Calculated properties

* (0001)-oriented Y$_{5}$In$_{3}$ surface [P6$_{3}$/mcm], top layer a half layer of Y, then Y$_{3}$In$_{3}$: r2SCAN surface energy 1.01 J/m²
* RbNaS [P4/nmm], valence-band holes: HSE06 + SOC Seebeck coefficient at 900 K (doping 1e+18 per cm³) 829 μV/K, Seebeck coefficient at 900 K (doping 1e+19 per cm³) 630 μV/K, Seebeck coefficient at 900 K (doping 1e+20 per cm³) 434 μV/K, Seebeck coefficient at 900 K (doping 1e+21 per cm³) 248 μV/K
* NaCaGeBr5 [C2/c]: r²SCAN+rVV10 energy above hull 77 meV/atom, cohesive energy 3.30 eV/atom, density 3.48 g/cm³
* Ti$_{2}$TaC [P2$_{1}$/m]: r2SCAN density 8.30 g/cm³, energy above competing phases 56 meV/atom, cohesive energy 6.75 eV/atom, states at Fermi level 0.74 per eV per atom
* (010)-oriented Ca$_{2}$MnNbO$_{6}$ surface [P2$_{1}$/c], top layer 2 O, then Ca: r2SCAN surface energy 1.12 J/m²
* NaLiSn2Br6 [R3]: HSE06 calculated band gap 3.36 eV
* Rb$_{4}$Y$_{2}$CdHfO$_{8}$ [P312]: r²SCAN+rVV10 net moment 0.00 μB per atom
* Hf$_{2}$MnRu [P4/mmm]: r2SCAN colour CIELAB (L*) 77, colour CIELAB (a*) 1, colour CIELAB (b*) 2, colour CIELAB (C*) 2